DFT results

Calculations on Se2Sn3Te [Pnma, orthorhombic] (temperature: 600, bands: hse06, carriers: electrons, doping: 19) with AMSET without the carriers' screening of phonons (r²SCAN's bands fitted to HSE06's, with spin-orbit coupling) yield a Seebeck coefficient with 10¹⁹ electrons per cm³ at 600 K by AMSET of -367 μV/K.